{"formula": "Mn3N", "sg": "P6_322, No. 182", "xc": "DFT (r2SCAN)", "mass per unit volume [g/cm3]": 6.25, "energy above the convex hull of competing phases [meV/atom]": 45, "cohesive energy of the solid [eV/atom]": 3.95, "total DOS at the Fermi energy [per eV per atom]": 0.46}
{"formula": "Sc5Si3", "sg": "I4/mcm", "xc": "DFT (r2SCAN)", "paramagnetic Curie–Weiss temperature [K]": 55}
{"formula": "LaNi2Y2", "sg": "C2/c, No. 15", "xc": "DFT (r2SCAN)", "abs. cross section per particle volume (small sphere in water, 400–700 nm) [μm²/μm³]": 16, "abs. cross section per particle volume (small sphere in water, 700–1350 nm) [μm²/μm³]": 5.3}
{"formula": "Ag2IrF6", "sg": "P42/mnm", "xc": "DFT (r2SCAN)", "effective mass of conduction electrons within the a–b plane [mₑ]": 27}
{"formula": "AlCoFe", "sg": "P6_3/mmc, No. 194", "xc": "DFT (r2SCAN)", "net spin moment [Bohr magnetons per atom]": 1.3}
{"formula": "AlAsCdS", "sg": "Pmn2_1, No. 31", "xc": "G0W0@r²SCAN (with r²SCAN's spin-orbit coupling added)", "calculated smallest direct gap from G0W0 with spin-orbit coupling [eV]": 2.42, "calculated energy difference between the lowest direct and fundamental quasiparticle gaps (G₀W₀ including spin–orbit coupling) [eV]": 0.00}
{"formula": "platinum disulfide", "sg": "R-3m, No. 166", "case": "oxygen replacing sulfur, in the growth environment that most promotes this defect", "xc": "r²SCAN+rVV10 with HSE06 band edges", "defect formation energy at the valence band maximum (q = 0) [eV]": 1.25, "defect formation energy at the valence band maximum (q = -1) [eV]": 3.08}
{"formula": "In3Mg12Pt", "sg": "P4/mmm, No. 123", "xc": "DFT (r2SCAN)", "imaginary part of the dielectric constant due to interband transitions at 3 eV": 7.0, "imaginary part of the dielectric constant due to interband transitions at 5 eV": 1.6}
{"formula": "MgH2(101) [P4_2/mnm] covered by Ta2Te3(20-1) [C2/m]", "xc": "r²SCAN+rVV10", "shortest film–substrate distance [Å]": 2.80, "interface dipole [eV]": -0.19}
{"formula": "O6Pd3Sr", "sg": "Cmmm, No. 65", "case": "calculated at 300 K", "xc": "DFT (r2SCAN)", "lattice thermal conductivity along the a axis [W/mK]": 35, "lattice thermal conductivity along [010] [W/mK]": 33, "lattice thermal conductivity along the c axis [W/mK]": 37}
{"formula": "K2O6SnTl2", "sg": "C2/m, No. 12", "xc": "DFT (r2SCAN)", "electric field gradient V_zz at K [×10²¹ V/m²]": -3.39, "(V_xx − V_yy)/V_zz at the K site": 0.24, "modulus of the potassium nuclear quadrupole coupling e²Qq/h [MHz]": 4.94, "highest K NQR frequency [MHz]": 2.49, "electric field gradient V_zz at Tl [×10²¹ V/m²]": 16.5, "(V_xx − V_yy)/V_zz at the Tl site": 0.22}
{"formula": "CuMn3S8Sn2", "sg": "R3m, No. 160", "xc": "DFT (r2SCAN)", "mean Cu on-site force constant [N/m]": 65, "mean Mn on-site force constant [N/m]": 88, "mean Sn on-site force constant [N/m]": 162, "mean S on-site force constant [N/m]": 108}
{"formula": "Mg9SrZn3", "sg": "C2/m, No. 12", "xc": "DFT (r2SCAN)", "mean atomic volume [Å^3/atom]": 22}
{"formula": "Sc2Ni2Pb", "sg": "Immm", "xc": "PET-OMat-S (machine-learned potential)", "lowest ω_opt(Γ) (< 0 if imaginary) [cm-1]": 68.65}
{"formula": "MoNbSi4", "sg": "C2/m, No. 12", "xc": "DFT (r2SCAN)", "avg. NN distance at the Nb site (10 neighbors) [Å]": 2.670}
{"formula": "CuSSb", "sg": "Pnma, No. 62", "xc": "DFT (r2SCAN)", "modulus of the antimony nuclear quadrupole coupling e²Qq/h [MHz]": 332, "highest Sb NQR frequency [MHz]": 92.6, "electric field gradient V_zz at S [×10²¹ V/m²]": 12.6, "(V_xx − V_yy)/V_zz at the S site": 0.10, "modulus of the sulfur nuclear quadrupole coupling e²Qq/h [MHz]": 21.1, "highest S NQR frequency [MHz]": 10.6}